compound	symmetry	theory	remark	result
LuFeSi	Cmcm, orthorhombic	mBEEF	doubtful	volume of the unit cell 192.5 Å³; number of atoms in the cell 12
rock-salt LuSe	Fm-3m	r²SCAN	-	cell volume V (8 atoms) 176.2 Å³
TaMn6Al3As3	P-6m2	MACE-MPA-0 (machine-learned potential)	-	cell volume V 183.2 Å³; number of atoms in the cell 13
Sc2Ti6C7	C2/m, monoclinic	revTPSS	-	volume of the conventional unit cell 339.9 Å³; number of formula units Z 2
Nb3Ge5As	C2, monoclinic	GGA-PBEsol	-	volume of the conventional unit cell 286.6 Å³; number of atoms in the cell 18; volume per atom 15.92 Å³
FeZrTe	F-43m, cubic	r²SCAN	-	conventional cell volume (Z = 4) 222.1 Å³
Y3PtAl3Si2	P-62m, hexagonal	SG4	-	unit cell volume (Z = 1) 169.9 Å³; volume per atom 18.88 Å³
TiSiC2	P3m1, trigonal	HSE	-	unit cell volume (4 atoms) 46.11 Å³; volume per atom 11.53 Å³